First-principles data

## C₂₂H₂₄N₄NiO₈ (P1̄, no. 2)
r²SCAN+rVV10 results
electron effective mass mn* (density of states): 8.9 mₑ
300 K effective density of conduction-band states NC: 6.7e+20 cm⁻³
separation between the lowest conduction band and the next one of the same spin: 0.00 eV
absolute energy difference between the majority- and minority-spin conduction band edges: 0.02 eV
effective hole mass: 2.0 mₑ
valence-band density-of-states effective mass: 2.2 mₑ

## amorphous 72.4Ta₂O₅-27.6BaO (mol%)
r²SCAN+rVV10 results
remark: a learned potential made the glass; this method failed its lab check; its conductivities tend to be low
AF thermal conductivity at 100 K: 0.320 W/mK
AF thermal conductivity at 150 K: 0.420 W/mK
AF thermal conductivity at 200 K: 0.492 W/mK
AF thermal conductivity at 250 K: 0.544 W/mK
AF thermal conductivity at 400 K: 0.634 W/mK
AF thermal conductivity at 500 K: 0.664 W/mK